crystal, space group, method, remark, result
elemental phosphorus (P), "C2/m, #12", r2SCAN+rVV10, -, unit cell volume 413.9 Å³; number of atoms in the cell 16
MgCd2S3, "Immm, #71", MACE-MPA-0 (machine-learned potential), -, unit cell volume 239.0 Å³; number of formula units Z 2
BaSrHgP2, "Cmc2_1, #36", MS-B86bl, -, conventional cell volume 582.5 Å³; number of atoms in the cell 20
Ga6Se, "R-3m, #166", DFT (r2SCAN), -, volume of the conventional unit cell (hexagonal axes) 996.2 Å³; number of formula units Z 6
M-type lutetium orthotantalate, "C2/c, #15", hybrid DFT (HSE06), -, volume of the unit cell 287.0 Å³; number of formula units Z 4
Nb4VZn, "Amm2, #38", DFT (r2SCAN), -, unit-cell volume 198.9 Å³; number of formula units Z 2; volume per atom 16.57 Å³
oxovanadium(V) phosphate (VO(PO4)), "P4/n, #85", DFT (r2SCAN), -, volume of the conventional unit cell (14 atoms) 159.5 Å³
rock-salt SiC, Fm-3m, DFT (PBEsol), -, conventional cell volume 65.72 Å³; number of atoms in the cell 8
Zr2FeZn, "Fm-3m, #225", DFT (PBEsol), -, volume of the conventional unit cell (Z = 4) 267.4 Å³; volume per atom 16.71 Å³
CsCl-type ruthenium monosilicide, "Pm-3m, #221", DFT (PBE), -, unit cell volume 25.29 Å³; number of formula units Z 1
α-Zr2N2S, -, DFT (r2SCAN), doubtful: two programs disagree under PBEsol, volume of the conventional unit cell (5 atoms) 73.03 Å³
SnMoSe2Te2, "P-6m2, #187", PBE+D3(BJ), -, unit-cell volume 144.0 Å³; number of atoms in the cell 6
TiNH, "F-43m, #216", DFT (PBEsol), -, cell volume V 99.45 Å³; number of atoms in the cell 12; volume per atom 8.288 Å³
CuSbS3, "R-3, #148", r2SCAN+rVV10, -, unit cell volume (hexagonal axes) 620.7 Å³; number of formula units Z 6
K5Pb24, "I-43m, #217", DFT (r2SCAN), -, volume of the conventional unit cell (Z = 2) 1930 Å³
Ca4NdV3O13, "P-3, #147", r2SCAN+U, -, unit cell volume 584.2 Å³; number of atoms in the cell 42
Zn2SeTe, "Amm2, #38", MS2, -, volume of the unit cell 176.4 Å³; number of formula units Z 2
W5Ge3, "P6_3/mcm, #193", DFT (PBEsol), -, unit cell volume 241.6 Å³; number of atoms in the cell 16
BaCuF4, Cmc21, PET-OMat-S (machine-learned potential), -, cell volume 364.2 Å³; number of formula units Z 4; volume per atom 15.18 Å³
paratellurite (tellurium(IV) oxide), -, DFT (r2SCAN), -, volume of the conventional unit cell (Z = 4) 180.7 Å³
LuCo4Au, "F-43m, #216", mBEEF, -, cell volume (Z = 4) 330.9 Å³
tetragonal LaOBiS2, -, MACE-MPA-0+D3(BJ) (machine-learned potential), -, unit cell volume (Z = 2) 223.0 Å³
hexagonal Ni2In, -, DFT (PBE), -, unit cell volume (6 atoms) 84.95 Å³
Ti3PtC2, "P6_3/mmc, #194", DFT (PBEsol), -, unit cell volume (Z = 2) 142.3 Å³; volume per atom 11.86 Å³